Calculated properties

compound & space group & system & theory & remark & result & expt. \\
\hline
rock-salt NaCl & - & (110) facet, terminated by half a layer of NaCl, with NaCl beneath & r2SCAN & - & E$_{surf}$ 0.32 J m-2 & NaCl (Fm-3m): surface energy = 0.3 J/m² (single crystal) \\
monoclinic C$_{15}$H$_{10}$O$_{3}$ & Cc & - & r²SCAN+rVV10 & - & shortest H–O distance 1.01 Å; shortest C–H distance 1.08 Å; shortest C–O distance 1.25 Å; shortest C–C bond length 1.36 Å & - \\
hexagonal ordered W$_{0.25}$Mo$_{0.75}$Se$_{2}$ & P$\bar{6}$m2 & Mo(3d) photoemission peak, reference: molybdenum, in space group 229 & r2SCAN & - & binding energy with respect to the top of the valence band 228.28 eV; core-level shift 0.38 eV; initial-state core-level shift 0.25 eV; final-state contribution to the CLS 0.13 eV & - \\
orthorhombic AgGaSTe & I2$_{1}$2$_{1}$2$_{1}$ & - & evGW@r²SCAN & - & calculated lowest direct band-gap energy E$_{dir}$ 1.725 eV & - \\
BaCaTi2O6 & Amm2 & - & HSE06 & without LO-TO splitting & highest phonon wavenumber at q = 0 (without LO–TO splitting) 831 cm⁻¹ & - \\
orthorhombic Rb$_{5}$SI$_{2}$Br & Cmcm & - & r²SCAN+rVV10 & - & calculated E$_{gap}$ 2.36 eV & - \\
triclinic C$_{10}$H$_{12}$CuN$_{8}$O & P$\bar{1}$ & - & r²SCAN+rVV10 & - & magnitude of the O quadrupole coupling constant 8.78 MHz; maximum oxygen nuclear quadrupole resonance (NQR) frequency 2.45 MHz & - \\
tetragonal SrCu$_{2}$O$_{2}$ & I4$_{1}$/amd & (100)-plane biaxial strain: -1% & MACE-MPA-0 (machine-learned potential) & - & E(ε) − E(0) 1.531 meV per atom; average in-plane normal stress (+ tensile, − compressive) -1.667 GPa & - \\
monoclinic NbWSe$_{4}$ & Cm & fixed NbWS$_{4}$ cell & rev-vdW-DF2 & - & density of states within about 0.2 eV of the Fermi energy 0.528 states/eV per atom & - \\
tetragonal Ta$_{4}$CuP & P4/mcc & - & r2SCAN & - & average interband contribution to Im(ε) in the 800–2500 nm range 35 & - \\
monoclinic SrNiN$_{3}$ & C2/m & - & r2SCAN & - & average Bader volume per Sr atom 19.4 Å3; average Bader volume per Ni atom 15.9 Å3; average Bader volume per N atom 16.3 Å3 & - \\
orthorhombic V$_{2}$Cu$_{3}$Ni$_{3}$ & Pmmm & +3.6% axial strain in the [010] direction & r2SCAN & - & net magnetization 0.63 Bohr magnetons per atom & - \\
trigonal Sc$_{2}$Ti$_{3}$N$_{4}$ & P$\bar{3}$m1 & fixed Sc$_{2}$Hf$_{3}$N$_{4}$ cell & optB88-vdW & - & calculated E$_{gap}$ 0.00 eV & - \\
monoclinic Li$_{2}$Tl$_{2}$NpS$_{4}$ & C2/m & - & r²SCAN shifted to the HSE06 gap & - & long-wavelength refractive index 2.47; electronic contribution to the dielectric constant 6.08; index of refraction at 589 nm 2.65; long-wavelength birefringence 0.120; Δn(589 nm) 0.163; photon energy at which the direct absorption coefficient reaches 1 μm⁻¹ 2.54 eV & - \\
SrNi2As2 & I4/mmm & - & r2SCAN & - & heat of formation -0.73 eV atom⁻¹ & - \\
monoclinic RbCoFeCl$_{6}$ & C2 & - & r²SCAN+U+rVV10 & - & effective density of states at the valence band edge at 300 K 4.9e+20 cm^-3; energy offset ΔE to the next same-spin valence band 0.00 eV; energy separation between the spin-up and spin-down valence-band maxima 0.04 eV & - \\
orthorhombic BaAg$_{2}$SiSe$_{2}$Te$_{2}$ & Fmm2 & +3% [001] uniaxial strain, lateral dimensions fixed & HSE06 & - & calculated E$_{gap}$ 1.37 eV & - \\
Dy$_2$Li$_3$Se$_6$Tm & C2/m & - & r2SCAN & - & heat of formation -1.96 eV atom⁻¹ & - \\
cubic Zn$_{3}$BeTe$_{4}$ & P$\bar{4}$3m & - & r²SCAN+rVV10 & - & B/G 1.90; speed of longitudinal sound waves 4.06 km s⁻¹; sound velocity v$_{T}$ (shear mode) 2.26 km s⁻¹; average sound speed v$_{avg}$ 2.51 km s⁻¹; Debye characteristic temperature 251 K; minimum lattice contribution to the thermal conductivity 0.54 W/(m K) & - \\
tetragonal RhSnSbO$_{6}$ & P4$_{2}$nm & - & r2SCAN & - & average energy of the polar longitudinal-optic modes 67 meV & - \\
tetragonal FeCo$_{3}$Ga$_{2}$ & P4/mmm & (001) facet, terminated by half a layer of Co, with Ga, Co and Fe beneath & r2SCAN & - & E$_{surf}$ 2.22 J m-2 & - \\
tetragonal Pd$_{2}$Al$_{3}$ & I4/mmm & - & r2SCAN & - & electric field gradient (EFG) V$_{zz}$ at palladium nuclei -3.02 ×10²¹ V/m²; Pd quadrupolar asymmetry parameter η$_{Q}$ 0.00; magnitude of the Pd quadrupole coupling constant 48.2 MHz; maximum palladium nuclear quadrupole resonance (NQR) frequency 14.4 MHz & - \\
monoclinic GaCrF$_{4}$ & C2/c & - & r²SCAN+U & - & average chromium spin moment with its induced spin polarisation included 3 μB & - \\
cubic ordered V$_{3}$Ge$_{0.5}$Sn$_{0.5}$ & Pm$\bar{3}$ & external pressure of 6 GPa & r2SCAN & - & unit-cell parameter a 4.794 Å; crystallographic density D$_{x}$ 7.490 g/cm3; average nearest-neighbor distance 2.388 Å; average Sn-site bond length (12 nearest neighbors) 2.704 Å & - \\
rhombohedral BiTa$_{3}$(PO$_{4}$)$_{6}$ & R3 & - & r2SCAN & - & elastic constant C$_{11}$ 108 GPa; elastic constant C$_{12}$ 30.0 GPa; elastic constant C$_{13}$ 43.6 GPa; elastic constant C$_{33}$ 75.0 GPa; elastic constant C$_{44}$ 48.8 GPa; elastic constant C$_{14}$ -16.2 GPa & - \\
Mg2CoCr3S8 & R-3m & - & r2SCAN & - & crystallographic density D$_{x}$ 3.37 g/cm3; energy relative to the most stable decomposition products 37 meV per atom; cohesive energy per atom 4.13 eV atom⁻¹ & - \\
orthorhombic copper(II) metasilicate & Pmma & (001)-plane biaxial strain: -2.4% & PET-OMat-S+D3(BJ) (machine-learned potential) & not the ground state & E(ε) − E(0) 6.959 meV per atom; average in-plane normal stress (+ tensile, − compressive) -4.052 GPa & - \\
tetragonal strontium hydride bromide & P4/nmm & - & r2SCAN & - & specific heat c$_{v}$ at 298 K 0.333 J g⁻¹ K⁻¹ & - \\
monoclinic Lu$_{5}$Re$_{2}$O$_{12}$ & C2/m & - & r2SCAN & - & shortest Re–O distance 1.94 Å; shortest Lu–O distance 2.14 Å & - \\
BaCuGa2 & R-3m & - & r2SCAN & metallic, and in good metals electrons carry most of the heat & Wiedemann–Franz estimate of κ$_{e}$ at T = 300 K 23 W/(m K); B/G 1.81; speed of longitudinal sound waves 3.91 km s⁻¹; sound velocity v$_{T}$ (shear mode) 2.20 km s⁻¹; average sound speed v$_{avg}$ 2.45 km s⁻¹; Debye characteristic temperature 254 K; minimum lattice contribution to the thermal conductivity 0.56 W/(m K) & - \\
Au4AgSn & - & (010) film, about 13 Å thick (on the ordered crystal's own axes), with Co for the outermost Au & HSE06 & doubtful & work function Φ 4.33 eV & - \\
marcasite-type osmium ditelluride & - & 189Os Mössbauer spectrum & r2SCAN & - & Os isomer shift relative to a ¹⁸⁹Ir source 0.97 mm/s & - \\